DFT results

HP-potassium triborate (for T = 600 K) was studied in DFT (r2SCAN), where its lattice thermal conductivity within one 100 nm grain (a) equals 1.9 W/(m K), its lattice thermal conductivity within one 100 nm grain (b) equals 2.4 W/(m K) and its lattice thermal conductivity within one 100 nm grain (c) equals 2.6 W/(m K).